First-principles data

At the DFT (r2SCAN) level, Hf2SnGeO8 (I-4m2) shows a conduction-band effective mass of 0.45 m0.
According to DFT (r2SCAN), TlAlCr2O8 (C2/m) has a conduction-band effective mass of 3.40 m0.
At the vdW-DF3-opt2 level, Cs2PtCl2Br2 (Pmm2) shows a conduction-band effective mass of 0.81 m0.
At the DFT (r2SCAN) level, Nd4N2Se3 (C2/c) shows a conduction-band effective mass of 0.86 m0.